formula, symmetry, system, functional, remark, surface energy [J m⁻²]
Al3TaW3N8(10-11), "P63/mmc, no. 194", -, r2SCAN meta-GGA, may be polar, 2.8
V3P, I-4, (110) surface, r2SCAN meta-GGA, -, 2.2
Y3AlO6(110), "Cmc21, no. 36", "O termination above Y, O and Al", r2SCAN meta-GGA, -, 1.1
monoclinic lithium metaborate(001), -, -, r2SCAN meta-GGA, -, 0.3